DFT results

Within r2SCAN, Ti2TaZnC (space group P4/mmm) is found to have a ρλ product along the least favorable axis of 15.7 ×10⁻¹⁶ Ω m². Within r2SCAN, rhombohedral Ni-Cu compound Ni3Cu (space group R-3m, rhombohedral) is found to have a ρλ product along the least favorable axis of 6.99 ×10⁻¹⁶ Ω m² and a current spin polarization of 32 %. MgNi4P2 (space group R-3m) was studied in r2SCAN, where its ρλ product along the least favorable axis equals 13.1 ×10⁻¹⁶ Ω m². orthorhombic Y-Ni compound Y3Ni2 (space group Cmmm, orthorhombic) was studied in r2SCAN, where its ρλ product along the least favorable axis equals 25.8 ×10⁻¹⁶ Ω m² and its current spin polarization equals -22 %. Within r2SCAN, orthorhombic Mg-In-Bi compound Mg4In5Bi (space group Pmmm, orthorhombic) is found to have a ρλ product along the least favorable axis of 12.2 ×10⁻¹⁶ Ω m². Within r2SCAN, tetragonal Ba-Mg-Zn-Ga compound Ba2MgZn3Ga4 (space group P-4m2, tetragonal) is found to have a ρλ product along the least favorable axis of 20.5 ×10⁻¹⁶ Ω m². Within r2SCAN, orthorhombic Y-Co-Sn compound Y2Co2Sn (space group Cmmm, orthorhombic) is found to have a ρλ product along the least favorable axis of 55.8 ×10⁻¹⁶ Ω m². Within r2SCAN+rVV10, AgSn2GeAs4 (space group I-42m) is found to have a ρλ product along the least favorable axis of 36.9 ×10⁻¹⁶ Ω m².